r2SCAN with the gap of HSE06, with independent particles run on Cu2Te2V [P-3m1, trigonal] finished: film extinction coefficient at 193 nm = 1.75, real part of the film's complex refractive index at 193 nm = 2.52
r2SCAN, with independent particles run on CuMg2Zr [P4/nmm, tetragonal] finished: film extinction coefficient at 193 nm = 1.71, real part of the film's complex refractive index at 193 nm = 0.71, film thickness required to reach an optical density of 3 at 193 nm = 68 nm
r2SCAN+rVV10, with independent particles run on BiTeY [P4/nmm, tetragonal] finished: film extinction coefficient at 193 nm = 2.13, real part of the film's complex refractive index at 193 nm = 1.23
r2SCAN, with independent particles run on AlCo2Nd2 [Immm, orthorhombic] finished: film extinction coefficient at 193 nm = 1.73, real part of the film's complex refractive index at 193 nm = 1.19
r2SCAN, with independent particles run on cubic zirconium trialuminide finished: film extinction coefficient at 193 nm = 2.85, real part of the film's complex refractive index at 193 nm = 1.15, film thickness required to reach an optical density of 3 at 193 nm = 39 nm
r2SCAN, with independent particles run on B2Fe2W [P4/mbm, tetragonal] finished: film extinction coefficient at 193 nm = 2.13, real part of the film's complex refractive index at 193 nm = 2.03, film thickness required to reach an optical density of 3 at 193 nm = 49 nm
r2SCAN with the gap of HSE06, with independent particles run on Ca5MgZn8O2N8 [P63mc] finished: film extinction coefficient at 193 nm = 1.18, real part of the film's complex refractive index at 193 nm = 2.21